Computed values

We ran GFN1-xTB (tight binding) on tungsten substituting for titanium (WTi) (next to 6 Se) in trigonal Ti<sub>2</sub>SSe<sub>3</sub> (space group #156) (1 in every 8 substituted) (remark: doubtful: it relaxed to a cell whose proportions differ from the given one's by over 8%) and found that its DOS near E<sub>F</sub> (about ±0.4 eV) is 0.886 states/eV per atom.
When cubic TiSiO<sub>4</sub> (space group #216) is calculated with MACE-MPA-0 (machine-learned potential), the minimum optical phonon frequency ω<sub>min</sub> at the Γ point (imaginary modes negative) is -58.03 cm-1.